{"compound": "Ca2Al2Sn2O9 (calcium aluminum tin oxide)", "space_group": "Pbcn", "method": "r2SCAN", "highest LO frequency of the IR-active modes [cm^-1]": 908}
{"compound": "GaMnCaSrO5", "space_group": "C2", "method": "r²SCAN+U and HSE06", "highest LO frequency of the IR-active modes [cm^-1]": 770}